Calculated properties

Formula	Symmetry	Functional	Remark	Result	experiment
hexagonal dimanganese phosphide	-	DFT-r2SCAN	the magnetic order is undecided	max. atomic moment 3.47 Bohr magnetons; μ_0M_s 1.29 T; magnitude of the spin polarization at the Fermi level 33 %; energy by which FM order is favored over the best competing order -26 meV per magnetic atom	ordered moment 0.02 μB (hexagonal, for Mn, 4.2 K, Mn I site)
manganese dibromide	I-42d, #122	r2SCAN+U	-	max. atomic moment 4.43 Bohr magnetons; μ_0M_s 0.00 T; energy by which FM order is favored over the best competing order -36 meV per magnetic atom	MnBr2 (CdI2 type, P-3m1): ordered moment 5 μB (for Mn)
KIrF6	R-3	DFT-r2SCAN	-	max. atomic moment 0.90 Bohr magnetons; μ_0M_s 0.00 T; energy by which FM order is favored over the best competing order -2 meV per magnetic atom	-
KNaMn2O4	P21/m	r2SCAN+U+rVV10	-	max. atomic moment 3.31 Bohr magnetons; μ_0M_s 0.00 T; energy by which FM order is favored over the best competing order -42.2 meV per magnetic atom	-
Cr3GeC	Cmcm	DFT-r2SCAN	-	max. atomic moment 1.99 Bohr magnetons; μ_0M_s 0.00 T; magnitude of the spin polarization at the Fermi level 0.0 %; energy by which FM order is favored over the best competing order -115 meV per magnetic atom	-
Ni1 O4 Pr1 Sr1	Cmmm, #65	DFT-r2SCAN	4f moments left out	max. atomic moment 1.31 Bohr magnetons; μ_0M_s 0.00 T; energy by which FM order is favored over the best competing order -76 meV per magnetic atom	-
Ag5 Fe3 O10 Zn2	C2, #5	DFT-r2SCAN	the magnetic order is undecided	max. atomic moment 3.80 Bohr magnetons; μ_0M_s 0.14 T; magnitude of the spin polarization at the Fermi level 56 %; energy by which FM order is favored over the best competing order -39 meV per magnetic atom	-
Bi1 Mn1 O5 V1	P-1, #2	r2SCAN+rVV10	-	max. atomic moment 4.04 Bohr magnetons; μ_0M_s 0.00 T; energy by which FM order is favored over the best competing order -3 meV per magnetic atom	-